Simulation summary

r2SCAN meta-GGA run on PdCo5Se8 [F-43m] finished: principal component of the electric field gradient at the palladium site = 0.00 ×10²¹ V/m²
r²SCAN+rVV10 run on PaHgCsBr6 [P-31c] finished: principal component of the electric field gradient at the bromine site = 7.91 ×10²¹ V/m², asymmetry parameter η of the Br EFG tensor = 0.79, magnitude of e²qQ/h at the Br site = 59.0 MHz, Br NQR frequency ν_NQR (highest line) = 32.4 MHz